Computed values

Ni5Cu2Ga2 in C2/m was studied in DFT (r2SCAN), where its single-crystal elastic constant C46 equals -2.1 GPa.
Within DFT (r2SCAN), Ba3Bi2O6 in P-1 is found to have a single-crystal elastic constant C11 of 69.2 GPa, a single-crystal elastic constant C12 of 17.3 GPa, a single-crystal elastic constant C13 of 28.6 GPa, a single-crystal elastic constant C22 of 69.1 GPa, a single-crystal elastic constant C23 of 35.0 GPa and a single-crystal elastic constant C33 of 50.8 GPa.
Ta6Nb5 in C2/m was studied in DFT (r2SCAN), where its single-crystal elastic constant C11 equals 253 GPa, its single-crystal elastic constant C12 equals 150 GPa, its single-crystal elastic constant C13 equals 162 GPa, its single-crystal elastic constant C22 equals 253 GPa, its single-crystal elastic constant C23 equals 166 GPa and its single-crystal elastic constant C33 equals 245 GPa.
Within DFT (r2SCAN), Ag5Al6 in Cm is found to have a single-crystal elastic constant C46 of -6.8 GPa.
Within r2SCAN+rVV10, H10B2N2 in Pc is found to have a single-crystal elastic constant C11 of 37.2 GPa, a single-crystal elastic constant C12 of 13.4 GPa, a single-crystal elastic constant C13 of 20.4 GPa, a single-crystal elastic constant C22 of 24.8 GPa, a single-crystal elastic constant C23 of 5.7 GPa and a single-crystal elastic constant C33 of 31.5 GPa.
CsVBr3 in P6_3/mmc was studied in r2SCAN+U+rVV10, where its single-crystal elastic constant C11 equals 36.4 GPa, its single-crystal elastic constant C12 equals 11.9 GPa, its single-crystal elastic constant C13 equals 8.4 GPa, its single-crystal elastic constant C33 equals 46.5 GPa and its single-crystal elastic constant C44 equals 5.5 GPa.
ZnInAlS4 in I-4 was studied in DFT (r2SCAN), where its single-crystal elastic constant C11 equals 63.8 GPa, its single-crystal elastic constant C12 equals 31.2 GPa, its single-crystal elastic constant C13 equals 37.5 GPa, its single-crystal elastic constant C33 equals 65.1 GPa, its single-crystal elastic constant C44 equals 37.2 GPa and its single-crystal elastic constant C66 equals 33.4 GPa.
Within r2SCAN+rVV10, SrBi2S4 in Pnma is found to have a single-crystal elastic constant C44 of 30.7 GPa, a single-crystal elastic constant C55 of 12.6 GPa and a single-crystal elastic constant C66 of 22.6 GPa.
NiCr2S4 in C2/m was studied in DFT (r2SCAN), where its single-crystal elastic constant C11 equals 134 GPa, its single-crystal elastic constant C12 equals 33.5 GPa, its single-crystal elastic constant C13 equals 43.9 GPa, its single-crystal elastic constant C22 equals 176 GPa, its single-crystal elastic constant C23 equals 57.4 GPa and its single-crystal elastic constant C33 equals 160 GPa.
CrAsS in Pca2_1 was studied in DFT (r2SCAN), where its single-crystal elastic constant C44 equals 58.7 GPa, its single-crystal elastic constant C55 equals 56.6 GPa and its single-crystal elastic constant C66 equals 58.5 GPa.
Within r2SCAN+rVV10, YTaS4 in C2/c is found to have a single-crystal elastic constant C46 of 1.1 GPa.
Within DFT (r2SCAN), Ti2Zn3Ga3 in Pmmm is found to have a single-crystal elastic constant C44 of 80.9 GPa, a single-crystal elastic constant C55 of 80.5 GPa and a single-crystal elastic constant C66 of 87.1 GPa.